Computed values

crystal	symmetry	method	result
MnFe2Co	Pmmm	PBEsol	cell volume V 43.82 Å³; number of formula units Z 1
ZrTiNi2Si2	P-4m2	N12	cell volume V (6 atoms) 88.74 Å³
BaHf2O5	C2/m	PBEsol	cell volume V 703.8 Å³; number of formula units Z 6
Zr3Al	Pm-3m	r2SCAN	cell volume V (Z = 1) 83.84 Å³; volume per atom 20.96 Å³